Calculated properties

- Rb4PbTiO6 (C2/m): r2SCAN+U cell volume V (Z = 4) 913.0 Å³, volume per atom 19.02 Å³
- LiAg3 (P6_3/mmc): revPBE volume of the conventional unit cell 139.9 Å³, number of formula units Z 2
- K2CeCdO4 (P2/m): r2SCAN cell volume (Z = 1) 129.0 Å³
- HfRuNiSi2 (I-4m2): r2SCAN+rVV10 volume of the conventional unit cell 141.6 Å³, number of formula units Z 2
- TiO2 (Fd-3m): revPBE unit-cell volume 599.1 Å³, number of atoms in the cell 24
- Fe2Ni5 (R-3m): EAM (force field) unit cell volume (hexagonal axes) 228.9 Å³, number of atoms in the cell 21
- Sr2BN2I (R-3m): r2SCAN+rVV10 unit-cell volume (hexagonal axes, 18 atoms) 414.7 Å³
- TlGaPAs (Pmm2): PBE unit-cell volume (4 atoms) 104.2 Å³
- InSbTe3 (Cm): rVV10 unit cell volume 333.2 Å³, number of formula units Z 2
- RhCoAl2 (Fm-3m): MACE-MPA-0 (machine-learned potential) cell volume V (16 atoms) 202.7 Å³
- NbIr3Al2 (P4/mmm): PBEsol unit cell volume (Z = 1) 84.60 Å³
- BaSrHf3O8 (Cm): HSE06 cell volume (26 atoms) 410.5 Å³